Simulation summary

Task: estimate the DFT-r2SCAN result for tetragonal sodium zinc antimonide (NaZnSb) (P4/nmm).
Answer: elastic modulus c11 77.7 GPa, elastic modulus c12 13.8 GPa, elastic modulus c13 19.0 GPa, elastic modulus c33 54.0 GPa, elastic modulus c44 11.9 GPa and elastic modulus c66 7.9 GPa

Q: What does DFT-r2SCAN give for rhombohedral Y5BiP4 (R-3m)?
A: The elastic modulus c11 is 147 GPa, the elastic modulus c12 is 43.2 GPa, the elastic modulus c13 is 56.5 GPa, the elastic modulus c33 is 142 GPa, the elastic modulus c44 is 66.2 GPa and the elastic modulus c14 is 17.4 GPa.

Q: What does DFT-r2SCAN give for tetragonal LiGdCl4 (I4_1/a)?
A: The elastic modulus c11 is 66.0 GPa, the elastic modulus c12 is 25.9 GPa, the elastic modulus c13 is 29.5 GPa, the elastic modulus c33 is 80.4 GPa, the elastic modulus c44 is 14.2 GPa and the elastic modulus c66 is 5.7 GPa.

Task: estimate the DFT-r2SCAN result for orthorhombic Y4Ni3Al (Pmm2).
Answer: elastic modulus c11 88.5 GPa, elastic modulus c12 63.2 GPa, elastic modulus c13 58.6 GPa, elastic modulus c22 99.7 GPa, elastic modulus c23 66.1 GPa and elastic modulus c33 98.7 GPa

Task: estimate the r²SCAN+rVV10 result for monoclinic calcium superoxide (Ca(O2)2) (P2/m).
Answer: elastic modulus c46 -3.4 GPa

Task: estimate the DFT-r2SCAN result for orthorhombic Ba3WN4 (Pbca).
Answer: elastic modulus c11 88.1 GPa, elastic modulus c12 20.9 GPa, elastic modulus c13 40.2 GPa, elastic modulus c22 68.3 GPa, elastic modulus c23 36.8 GPa and elastic modulus c33 106 GPa

Task: estimate the r²SCAN+rVV10 result for monoclinic RbAgAu2S2 (C2/m).
Answer: elastic modulus c11 55.1 GPa, elastic modulus c12 18.1 GPa, elastic modulus c13 14.7 GPa, elastic modulus c22 29.4 GPa, elastic modulus c23 15.5 GPa and elastic modulus c33 19.4 GPa

Task: estimate the DFT-r2SCAN result for Cu2AuSn4 (R-3m).
Answer: elastic modulus c11 115 GPa, elastic modulus c12 70.0 GPa, elastic modulus c13 57.3 GPa, elastic modulus c33 140 GPa, elastic modulus c44 31.8 GPa and elastic modulus c14 -5.9 GPa

Q: What does DFT-r2SCAN give for LaYNiRh (Amm2)?
A: The elastic modulus c44 is 25.4 GPa, the elastic modulus c55 is 39.7 GPa and the elastic modulus c66 is 23.8 GPa.

Task: estimate the r²SCAN+U result for monoclinic MnZrO4 (P2/c).
Answer: elastic modulus c46 -3.9 GPa

Q: What does DFT-r2SCAN give for SrAuCd (Pnma)?
A: The elastic modulus c44 is 28.3 GPa, the elastic modulus c55 is 16.7 GPa and the elastic modulus c66 is 22.8 GPa.

Q: What does DFT-r2SCAN give for trigonal Ta2W3Mo4 (P-3m1)?
A: The elastic modulus c11 is 438 GPa, the elastic modulus c12 is 182 GPa, the elastic modulus c13 is 211 GPa, the elastic modulus c33 is 397 GPa, the elastic modulus c44 is 146 GPa and the elastic modulus c14 is -22.4 GPa.

Task: estimate the DFT-r2SCAN result for tetragonal CaY2Mg3 (P4/mmm).
Answer: elastic modulus c11 52.2 GPa, elastic modulus c12 30.2 GPa, elastic modulus c13 29.3 GPa, elastic modulus c33 50.3 GPa, elastic modulus c44 36.7 GPa and elastic modulus c66 39.4 GPa

Q: What does DFT-r2SCAN give for Mg2C3 (C2/m)?
A: The elastic modulus c46 is -7.3 GPa.

Task: estimate the DFT-r2SCAN result for Ca2AlTaO6 (P21/c).
Answer: elastic modulus c44 133 GPa, elastic modulus c55 121 GPa, elastic modulus c66 101 GPa, elastic modulus c15 5.3 GPa, elastic modulus c25 4.0 GPa and elastic modulus c35 -6.3 GPa

Q: What does DFT-r2SCAN give for hexagonal Sr2Sn3O8 (P6_3mc)?
A: The elastic modulus c11 is 183 GPa, the elastic modulus c12 is 95.9 GPa, the elastic modulus c13 is 73.3 GPa, the elastic modulus c33 is 134 GPa and the elastic modulus c44 is 17.5 GPa.

Task: estimate the DFT-r2SCAN result for monoclinic Mg3Pt4Si2 (C2/m).
Answer: elastic modulus c44 31.6 GPa, elastic modulus c55 43.8 GPa, elastic modulus c66 56.9 GPa, elastic modulus c15 -30.7 GPa, elastic modulus c25 -28.9 GPa and elastic modulus c35 -37.2 GPa

Q: What does DFT-r2SCAN give for MgAl2 (I41/amd)?
A: The elastic modulus c11 is 104 GPa, the elastic modulus c12 is 53.5 GPa, the elastic modulus c13 is 49.0 GPa, the elastic modulus c33 is 98.5 GPa, the elastic modulus c44 is 36.3 GPa and the elastic modulus c66 is 42.7 GPa.

Task: estimate the DFT-r2SCAN result for orthorhombic BaIr2Al5 (Immm).
Answer: elastic modulus c44 28.5 GPa, elastic modulus c55 25.7 GPa and elastic modulus c66 73.5 GPa

Q: What does r²SCAN+rVV10 give for La8GeSe7 (Fm-3m)?
A: The elastic modulus c11 is 180 GPa, the elastic modulus c12 is 20.0 GPa and the elastic modulus c44 is 22.6 GPa.

Q: What does DFT-r2SCAN give for C36 NbZn2?
A: The elastic modulus c11 is 282 GPa, the elastic modulus c12 is 86.7 GPa, the elastic modulus c13 is 96.0 GPa, the elastic modulus c33 is 282 GPa and the elastic modulus c44 is 95.3 GPa.

Q: What does DFT-r2SCAN give for LiCd4Ge5O14(OH) (P-1)?
A: The elastic modulus c45 is -1.7 GPa, the elastic modulus c46 is -2.6 GPa and the elastic modulus c56 is 4.2 GPa.

Q: What does DFT-r2SCAN give for Y2Ni2Sn (P4/mbm)?
A: The elastic modulus c11 is 137 GPa, the elastic modulus c12 is 65.7 GPa, the elastic modulus c13 is 75.8 GPa, the elastic modulus c33 is 116 GPa, the elastic modulus c44 is 47.0 GPa and the elastic modulus c66 is 42.4 GPa.